Simulation summary

r2SCAN predicts that monoclinic Sr4Sn5Si2 (space group P2/m, No. 10) has a R(450 nm) of 47 %, a R(550 nm) of 47 %, a R(633 nm) of 47 % and a R(650 nm) of 47 %.
r2SCAN predicts that monoclinic Ba2Pd6GeSb (space group C2/m, No. 12) has a R(450 nm) of 51 %, a R(550 nm) of 50 %, a R(633 nm) of 49 % and a R(650 nm) of 49 %.
r2SCAN gives monoclinic LaMg9Zn3 (space group C2/m, No. 12) a R(450 nm) of 75 %, a R(550 nm) of 76 %, a R(633 nm) of 77 % and a R(650 nm) of 77 %.
r2SCAN predicts that orthorhombic Mg2Au8Ge (space group Immm, No. 71) has a R(450 nm) of 65 %, a R(550 nm) of 71 %, a R(633 nm) of 74 % and a R(650 nm) of 74 %.
r2SCAN predicts that NiAu2Ga2 (space group P21/m) has a R(450 nm) of 60 %, a R(550 nm) of 61 %, a R(633 nm) of 64 % and a R(650 nm) of 64 %.
r2SCAN predicts that orthorhombic Ti5NbIr6 (space group Immm, No. 71) has a R(450 nm) of 57 %, a R(550 nm) of 59 %, a R(633 nm) of 58 % and a R(650 nm) of 58 %.
r2SCAN predicts that tetragonal La2PtCu3Ge4 (space group P-4m2, No. 115) has a R(450 nm) of 49 %, a R(550 nm) of 52 %, a R(633 nm) of 49 % and a R(650 nm) of 49 %.
r2SCAN predicts that NiPtCuSn (space group Pmmm) has a R(450 nm) of 53 %, a R(550 nm) of 56 %, a R(633 nm) of 59 % and a R(650 nm) of 58 %.
r2SCAN predicts that cubic AuGaAl (space group F-43m, No. 216) has a R(450 nm) of 51 %, a R(550 nm) of 32 %, a R(633 nm) of 55 % and a R(650 nm) of 60 %.
r2SCAN gives tetragonal La2PtCu3Ga4 (space group P-4m2, No. 115) a R(450 nm) of 50 %, a R(550 nm) of 56 %, a R(633 nm) of 62 % and a R(650 nm) of 62 %.
r2SCAN predicts that Pd6Ag5Zn (space group Cmmm) has a R(450 nm) of 51 %, a R(550 nm) of 57 %, a R(633 nm) of 58 % and a R(650 nm) of 57 %.
r2SCAN gives tetragonal Ag2InAl2 (space group P4/mbm, No. 127) a R(450 nm) of 80 %, a R(550 nm) of 81 %, a R(633 nm) of 80 % and a R(650 nm) of 79 %.